| formula | space group | theory | result |
|---|---|---|---|
| Rh6HfGe4 | P-6m2 | DFT-r2SCAN | states at Fermi level with spin-orbit coupling 0.37 per eV per atom |
| RhHf2 | Fd-3m | DFT-r2SCAN | states at Fermi level with spin-orbit coupling 0.87 per eV per atom; cohesive energy with spin-orbit coupling 6.41 eV/atom |
| BiTiZr2 | P4/mmm | DFT-r2SCAN | states at Fermi level with spin-orbit coupling 0.56 per eV per atom |
| AlGaHf4C2 | P-6m2 | DFT-r2SCAN | states at Fermi level with spin-orbit coupling 0.27 per eV per atom |